First-principles data

InAl4As3P2 (Imm2, #44) | PET-OMAD-S (machine-learned potential) | min. optical phonon freq. at Γ (imag. as negative): 50.09 1/cm | mean coefficient of linear thermal expansion at T = 300 K: 2.635 ×10⁻⁶ K⁻¹ | macroscopic Grüneisen parameter at 300 K: 0.348 | Cp at 300 K: 219.9 J/(mol K) | entropy S at T = 298.15 K: 286.8 J/(mol K)
AgNi4Se8 (F-43m, #216) | DFT (r2SCAN) | E_hull: 38 meV per atom | atomization energy per atom: 3.48 eV/atom | DOS at the Fermi level: 0.55 per eV per atom | unrenormalized Sommerfeld coefficient γ0: 16.9 mJ/(mol K²) | ρ_calc: 6.15 g/cm^3
Ba2Pd6AlSn (C2/m, #12) | DFT (r2SCAN) | E_hull: 92 meV per atom | atomization energy per atom: 4.21 eV/atom | DOS at the Fermi level: 0.34 per eV per atom | unrenormalized Sommerfeld coefficient γ0: 8.1 mJ/(mol K²) | ρ_calc: 7.64 g/cm^3 | formation energy per atom including spin-orbit coupling: -0.649 eV/atom
copper magnesium tin selenide (Cu2MgSnSe4) (P-42m, #111) | DFT (r2SCAN) | E_hull: 25 meV per atom | atomization energy per atom: 3.47 eV/atom | DOS at the Fermi level: 0.04 per eV per atom | unrenormalized Sommerfeld coefficient γ0: 0.72 mJ/(mol K²) | ρ_calc: 5.07 g/cm^3 | formation energy per atom including spin-orbit coupling: -0.608 eV/atom; vs experiment: Cu2MgSnSe4 (tetragonal, I-42m): density = 5.197 g/cm³ (X-ray density)
Fe-substituted Cu7In3 (6 of 28 Cu sites) | DFT (r2SCAN) | relative volume change upon formation from the pure elements: -8.56 % | formation enthalpy: 0.0136 eV/atom | reaction energy for formation from competing phases: 0.044 eV/atom
a-C88H12 (at.%, density 3.036 g/cm³) | r²SCAN+rVV10 (remark: a learned potential made the glass; the glass is under strong stress) | phonon contribution to the entropy at 300 K: 0.375 k_B per atom | zero-point vibrational energy: 194 meV per atom
zinc-blende CdSe (F-43m) | r²SCAN+rVV10 | molar heat capacity at constant volume at 50 K: 22.2 J/(mol K) | molar heat capacity at constant volume at 100 K: 37.2 J/(mol K) | molar heat capacity at constant volume at 200 K: 46.0 J/(mol K) | molar heat capacity at constant volume at 298 K: 48.0 J/(mol K) | molar heat capacity at constant volume at 600 K: 49.4 J/(mol K) | molar heat capacity at constant volume at 1000 K: 49.8 J/(mol K); vs experiment: CdSe (P63mc): heat capacity = 48.46 J/(mol K)
KInGe (P4/nmm, #129) | DFT (r2SCAN) | E_hull: 16 meV per atom | atomization energy per atom: 2.62 eV/atom | DOS at the Fermi level: 0.19 per eV per atom | unrenormalized Sommerfeld coefficient γ0: 1.38 mJ/(mol K²) | ρ_calc: 4.29 g/cm^3
PtAu3 (P4/mmm, #123) | DFT (r2SCAN) | min. optical phonon freq. at Γ (imag. as negative): 58.39 1/cm | mean coefficient of linear thermal expansion at T = 300 K: 14.52 ×10⁻⁶ K⁻¹ | macroscopic Grüneisen parameter at 300 K: 3.200 | Cp at 300 K: 103.12 J/(mol K) | entropy S at T = 298.15 K: 189.04 J/(mol K)
CrAu3 (P63/mmc, #194) | DFT (r2SCAN) | E_hull: 15 meV per atom | atomization energy per atom: 3.52 eV/atom | DOS at the Fermi level: 0.27 per eV per atom | unrenormalized Sommerfeld coefficient γ0: 2.56 mJ/(mol K²) | ρ_calc: 15.64 g/cm^3 | formation energy per atom including spin-orbit coupling: -0.086 eV/atom
Pd13Pb9 with 5 of 26 Pd atoms replaced by Au and 5 of 18 Pb atoms by Ga | DFT (r2SCAN) (remark: it fails the test of stability) | relative volume change upon formation from the pure elements: -8.28 % | formation enthalpy: -0.3090 eV/atom | reaction energy for formation from competing phases: 0.0569 eV/atom
strontium metatantalate (SrTa2O6) (P-31m, #162) | DFT (r2SCAN) | min. optical phonon freq. at Γ (imag. as negative): 10.09 1/cm | mean coefficient of linear thermal expansion at T = 300 K: 6.740 ×10⁻⁶ K⁻¹ | macroscopic Grüneisen parameter at 300 K: 0.834 | Cp at 300 K: 171.45 J/(mol K) | entropy S at T = 298.15 K: 199.53 J/(mol K)
L12 Ni3Ge | PBEsol+DMFT | electronic specific-heat coefficient γ: 7.832 mJ/(mol K²)
Ba3Pt4In2Ga2 (P-3m1, #164) | DFT (r2SCAN) | E_hull: 116 meV per atom | atomization energy per atom: 4.33 eV/atom | DOS at the Fermi level: 0.53 per eV per atom | unrenormalized Sommerfeld coefficient γ0: 13.8 mJ/(mol K²) | ρ_calc: 8.79 g/cm^3 | formation energy per atom including spin-orbit coupling: -0.727 eV/atom
Ag7CuF12 (R-3) | DFT (r2SCAN) | E_hull: 73 meV per atom | atomization energy per atom: 3.01 eV/atom | DOS at the Fermi level: 0.26 per eV per atom | unrenormalized Sommerfeld coefficient γ0: 12.4 mJ/(mol K²) | ρ_calc: 6.09 g/cm^3
NiGaAl (Pnma, #62) | DFT (r2SCAN) | E_hull: 62 meV per atom | atomization energy per atom: 4.11 eV/atom | DOS at the Fermi level: 0.35 per eV per atom | unrenormalized Sommerfeld coefficient γ0: 2.43 mJ/(mol K²) | ρ_calc: 5.88 g/cm^3